| crystal | space group | functional | result |
|---|---|---|---|
| ordered Sc0.25In0.25Ga0.5N | P4/mmm, no. 123 | PET-MAD-S 1.6 (machine-learned potential) | conventional cell volume 86.20 Å³; number of atoms in the cell 8 |
| Hf2SbO2 | I4/mmm | r2SCAN | unit cell volume 153.6 Å³; number of atoms in the cell 10 |
| ordered K0.5Rb0.5LiTe | P4mm, no. 99 | PET-OMat-S (machine-learned potential) | unit cell volume 190.7 Å³; number of atoms in the cell 6 |
| In6Te2Se3S | Cm, no. 8 | r2SCAN+D3(BJ) | unit-cell volume 758.8 Å³; number of atoms in the cell 24 |
| infinite-layer CaCuO2 | - | PBEsol | unit-cell volume (4 atoms) 46.32 Å³ |
| BiOS | P21/m, no. 11 | r2SCAN+rVV10 | unit cell volume (48 atoms) 936.0 Å³ |
| MgZn3S2Se2 | Pmm2 | PBEsol | volume of the unit cell 172.7 Å³; number of atoms in the cell 8; volume per atom 21.58 Å³ |
| La10Sn3Te3 | P-62m, no. 189 | r2SCAN | volume of the unit cell 534.4 Å³; number of formula units Z 1 |
| half-Heusler ScPtSb | F-43m, no. 216 | PET-OMAD-S (machine-learned potential) | cell volume V 251.4 Å³; number of formula units Z 4; volume per atom 20.95 Å³ |
| La2Rh5Zn2In | P4/mbm, no. 127 | r2SCAN | unit cell volume 356.2 Å³; number of atoms in the cell 20 |
| C15 TaV2 | Fd-3m | PET-OMAD-S (machine-learned potential) | cell volume (24 atoms) 350.1 Å³ |
| FeNi2 | I4/mmm, no. 139 | SevenNet-l3i5 (machine-learned potential) | unit cell volume 68.22 Å³; number of atoms in the cell 6 |
| β-brass (CuZn) | Pm-3m, no. 221 | LDA | unit cell volume 23.67 Å³; number of atoms in the cell 2 |
| Ta2O3Cl4 | Pnma, no. 62 | r2SCAN | conventional cell volume (36 atoms) 856.4 Å³ |
| SrCdGeSe4 | Ama2, no. 40 | PET-OMat-S (machine-learned potential) | unit-cell volume 818.4 Å³; number of atoms in the cell 28; volume per atom 29.23 Å³ |
| 1T-niobium(IV) selenide | - | r2SCAN+D3(BJ) | volume of the conventional unit cell 65.35 Å³; number of formula units Z 1 |